DFT results

Cs3KAg2H6 (space group P-3m1)
functional: r²SCAN+rVV10
Cs 5p electron count per atom (filled states): 6.0
occupied Cs 5p band centre relative to the VBM: -8.55 eV
K 3p electron count per atom (filled states): 6.0
occupied K 3p band centre relative to the VBM: -13.60 eV
Ag 4d electron count per atom (filled states): 9.9
occupied Ag 4d band centre relative to the VBM: -3.31 eV

monoclinic SrV<sub>7</sub>O<sub>12</sub> (strontium vanadium oxide) (space group No. 12)
functional: r²SCAN+U
V 3d electron count per atom (filled states): 3.1
normalized first moment of the occupied V 3d projected density of states about E<sub>F</sub>: -2.97 eV
O 2p electron count per atom (filled states): 5.0
normalized first moment of the occupied O 2p projected density of states about E<sub>F</sub>: -4.65 eV

tetragonal SrMgSb<sub>2</sub> (strontium magnesium antimonide) (space group No. 139)
functional: r²SCAN+rVV10
Sb 5s electron count per atom (filled states): 1.8
normalized first moment of the occupied Sb 5s projected density of states about E<sub>F</sub>: -9.15 eV
Sb 5p electron count per atom (filled states): 4.3
normalized first moment of the occupied Sb 5p projected density of states about E<sub>F</sub>: -2.37 eV

tetragonal Ca<sub>2</sub>TaIr<sub>4</sub>Ge<sub>3</sub> (calcium tantalum iridium germanide) (space group No. 115)
functional: DFT-r2SCAN
Ge 4p electron count per atom (filled states): 3.1
normalized first moment of the occupied Ge 4p projected density of states about E<sub>F</sub>: -4.15 eV

orthorhombic intermetallic CaAl (space group No. 63)
functional: DFT-r2SCAN
Al 3p electron count per atom (filled states): 2.9
normalized first moment of the occupied Al 3p projected density of states about E<sub>F</sub>: -1.73 eV

Ca8Pd2Cu (space group Cm)
functional: DFT-r2SCAN
Pd 4d electron count per atom (filled states): 9.7
normalized first moment of the occupied Pd 4d projected density of states about E<sub>F</sub>: -3.04 eV
Cu 3d electron count per atom (filled states): 9.9
normalized first moment of the occupied Cu 3d projected density of states about E<sub>F</sub>: -2.87 eV

tetragonal intermetallic LaScTiIr<sub>2</sub> (space group No. 119)
functional: DFT-r2SCAN
Ti 3d electron count per atom (filled states): 2.7
normalized first moment of the occupied Ti 3d projected density of states about E<sub>F</sub>: -2.14 eV
Ir 5d electron count per atom (filled states): 8.1
normalized first moment of the occupied Ir 5d projected density of states about E<sub>F</sub>: -3.06 eV

monoclinic KCuMnSe<sub>3</sub> (potassium copper manganese selenide) (space group No. 11)
functional: DFT-r2SCAN
Se 4p electron count per atom (filled states): 4.8
normalized first moment of the occupied Se 4p projected density of states about E<sub>F</sub>: -3.13 eV

orthorhombic intermetallic LaPd<sub>2</sub>Au<sub>2</sub>Zn (space group No. 65)
functional: DFT-r2SCAN
La 5d electron count per atom (filled states): 2.1
normalized first moment of the occupied La 5d projected density of states about E<sub>F</sub>: -3.24 eV
La 4f electron count per atom (filled states): 0.2
normalized first moment of the occupied La 4f projected density of states about E<sub>F</sub>: -2.72 eV
Pd 4d electron count per atom (filled states): 9.4
normalized first moment of the occupied Pd 4d projected density of states about E<sub>F</sub>: -2.89 eV

monoclinic Y<sub>4</sub>Sb<sub>2</sub>AsS (space group No. 10)
functional: r²SCAN+rVV10
Y 4d electron count per atom (filled states): 2.0
Sb 5s electron count per atom (filled states): 1.5
normalized first moment of the occupied Sb 5s projected density of states about E<sub>F</sub>: -9.65 eV
Sb 5p electron count per atom (filled states): 3.9
normalized first moment of the occupied Sb 5p projected density of states about E<sub>F</sub>: -2.72 eV
As 4s electron count per atom (filled states): 1.5

tetragonal intermetallic La<sub>2</sub>AgIn<sub>8</sub> (space group No. 123)
functional: DFT-r2SCAN
La 5d electron count per atom (filled states): 2.5
normalized first moment of the occupied La 5d projected density of states about E<sub>F</sub>: -2.26 eV
La 4f electron count per atom (filled states): 0.2
normalized first moment of the occupied La 4f projected density of states about E<sub>F</sub>: -1.14 eV
Ag 4d electron count per atom (filled states): 9.7
normalized first moment of the occupied Ag 4d projected density of states about E<sub>F</sub>: -5.69 eV

orthorhombic intermetallic La<sub>4</sub>NiSn<sub>3</sub> (space group No. 25)
functional: DFT-r2SCAN
La 5d electron count per atom (filled states): 2.1
normalized first moment of the occupied La 5d projected density of states about E<sub>F</sub>: -1.59 eV
La 4f electron count per atom (filled states): 0.1
normalized first moment of the occupied La 4f projected density of states about E<sub>F</sub>: -1.24 eV
Ni 3d electron count per atom (filled states): 8.9
normalized first moment of the occupied Ni 3d projected density of states about E<sub>F</sub>: -1.47 eV

orthorhombic Fe<sub>8</sub>Sn<sub>2</sub>B<sub>3</sub> (iron tin boride) (space group No. 59)
functional: DFT-r2SCAN
Fe 3d electron count per atom (filled states): 6.8
normalized first moment of the occupied Fe 3d projected density of states about E<sub>F</sub>: -2.87 eV
Sn 5s electron count per atom (filled states): 1.4
normalized first moment of the occupied Sn 5s projected density of states about E<sub>F</sub>: -8.57 eV
Sn 5p electron count per atom (filled states): 3.1
normalized first moment of the occupied Sn 5p projected density of states about E<sub>F</sub>: -4.17 eV

Hf3TiPt2N (space group Immm)
functional: DFT-r2SCAN
Hf 5d electron count per atom (filled states): 2.8
normalized first moment of the occupied Hf 5d projected density of states about E<sub>F</sub>: -2.70 eV
Ti 3d electron count per atom (filled states): 2.7
normalized first moment of the occupied Ti 3d projected density of states about E<sub>F</sub>: -2.33 eV
Pt 5d electron count per atom (filled states): 8.8
normalized first moment of the occupied Pt 5d projected density of states about E<sub>F</sub>: -4.00 eV

Y2ScGaN (space group P4/mmm)
functional: DFT-r2SCAN
Y 4d electron count per atom (filled states): 1.9
normalized first moment of the occupied Y 4d projected density of states about E<sub>F</sub>: -2.48 eV
Sc 3d electron count per atom (filled states): 1.6
normalized first moment of the occupied Sc 3d projected density of states about E<sub>F</sub>: -2.17 eV
Ga 4s electron count per atom (filled states): 1.2
normalized first moment of the occupied Ga 4s projected density of states about E<sub>F</sub>: -6.48 eV

orthorhombic intermetallic TiPdPt (space group No. 62)
functional: DFT-r2SCAN
Ti 3d electron count per atom (filled states): 2.8
normalized first moment of the occupied Ti 3d projected density of states about E<sub>F</sub>: -2.48 eV
Pd 4d electron count per atom (filled states): 9.2
normalized first moment of the occupied Pd 4d projected density of states about E<sub>F</sub>: -3.46 eV
Pt 5d electron count per atom (filled states): 8.9
normalized first moment of the occupied Pt 5d projected density of states about E<sub>F</sub>: -3.86 eV

triclinic YbB<sub>2</sub>O<sub>4</sub>Cl (space group No. 2)
functional: DFT-r2SCAN
Yb 5d electron count per atom (filled states): 1.1
occupied Yb 5d band centre relative to the VBM: -3.17 eV
Yb 4f electron count per atom (filled states): 13.1
occupied Yb 4f band centre relative to the VBM: -1.77 eV
B 2p electron count per atom (filled states): 1.1
occupied B 2p band centre relative to the VBM: -5.75 eV

tetragonal intermetallic Ca<sub>2</sub>PdAl<sub>7</sub> (space group No. 115)
functional: DFT-r2SCAN
Pd 4d electron count per atom (filled states): 9.4
normalized first moment of the occupied Pd 4d projected density of states about E<sub>F</sub>: -3.42 eV
Al 3p electron count per atom (filled states): 2.4
normalized first moment of the occupied Al 3p projected density of states about E<sub>F</sub>: -3.02 eV

tetragonal intermetallic MgNiZn (space group No. 107)
functional: DFT-r2SCAN
Ni 3d electron count per atom (filled states): 9.1
normalized first moment of the occupied Ni 3d projected density of states about E<sub>F</sub>: -1.66 eV
Zn 3d electron count per atom (filled states): 10
normalized first moment of the occupied Zn 3d projected density of states about E<sub>F</sub>: -7.45 eV

tetragonal intermetallic AuInGa (space group No. 129)
functional: DFT-r2SCAN
Au 5d electron count per atom (filled states): 9.5
normalized first moment of the occupied Au 5d projected density of states about E<sub>F</sub>: -5.52 eV
In 5s electron count per atom (filled states): 1.2
normalized first moment of the occupied In 5s projected density of states about E<sub>F</sub>: -5.73 eV
In 5p electron count per atom (filled states): 2.0
normalized first moment of the occupied In 5p projected density of states about E<sub>F</sub>: -3.79 eV

BaBi3Sb (space group P-1)
functional: r²SCAN+rVV10
Sb 5s electron count per atom (filled states): 1.8
normalized first moment of the occupied Sb 5s projected density of states about E<sub>F</sub>: -8.97 eV
Sb 5p electron count per atom (filled states): 3.7
normalized first moment of the occupied Sb 5p projected density of states about E<sub>F</sub>: -2.37 eV

hexagonal Eu<sub>4</sub>OCl<sub>6</sub> (space group No. 186)
functional: r²SCAN+rVV10
Eu 5d electron count per atom (filled states): 0.9
occupied Eu 5d band centre relative to the VBM: -5.94 eV
Eu 4f electron count per atom (filled states): 7.0
occupied Eu 4f band centre relative to the VBM: -0.22 eV
O 2p electron count per atom (filled states): 4.8
occupied O 2p band centre relative to the VBM: -4.51 eV

rhombohedral Zn<sub>4</sub>InSe<sub>5</sub> (zinc indium selenide) (space group No. 160)
functional: r²SCAN+rVV10
Zn 3d electron count per atom (filled states): 10
normalized first moment of the occupied Zn 3d projected density of states about E<sub>F</sub>: -7.77 eV
In 5s electron count per atom (filled states): 1.4
normalized first moment of the occupied In 5s projected density of states about E<sub>F</sub>: -4.96 eV
In 5p electron count per atom (filled states): 1.4
Se 4p electron count per atom (filled states): 5.0

orthorhombic intermetallic La<sub>2</sub>RhPtZn<sub>4</sub> (space group No. 38)
functional: DFT-r2SCAN
Pt 5d electron count per atom (filled states): 9.1
normalized first moment of the occupied Pt 5d projected density of states about E<sub>F</sub>: -3.64 eV
Zn 3d electron count per atom (filled states): 10
normalized first moment of the occupied Zn 3d projected density of states about E<sub>F</sub>: -7.24 eV